First-principles data

compound, space group, theory, remark, magnetic moment [μB/formula unit]
KSr15Ir8Ta8O48, "R3, no. 146", r2SCAN, -, 0.00
ZnAlAsTe, "R3m, no. 160", r2SCAN+rVV10, -, 0.00
Na3C6S, "P21/m, no. 11", PBEsol, -, 0.00
Sr4Ga6O13, "Iba2, no. 45", HSE06, -, 0.00
LiBiSe2, "P-3m1, no. 164", HSEsol, -, 0.00
MnI2·2H2O, "Cm, no. 8", r2SCAN+rVV10, -, 0.00
L12 Pt3Mn, "Pm-3m, no. 221", TPSS, -, 4.26
CuAl2O4H, "R-3m, no. 166", r2SCAN+U, -, 0.00
C32H28Cl2CuN4, "P-1, no. 2", r2SCAN+rVV10, -, 1.00
SrMnSi2, "Cmcm, no. 63", r2SCAN, -, 0.00
U2Pt2In, P4/mbm, r2SCAN, -, 0.00
NiCo3S4, "P-3m1, no. 164", r2SCAN+rVV10, -, 0.00
InGeSe, "R-3m, no. 166", r2SCAN+rVV10, -, 0.00
BaSi2As2Te2, "Cccm, no. 66", r2SCAN, -, 0.00
NbWMoFe, "Imm2, no. 44", HSE06, another spin order may be lower, 2.04
YPdAuGe2, "I-4m2, no. 119", r2SCAN, -, 0.00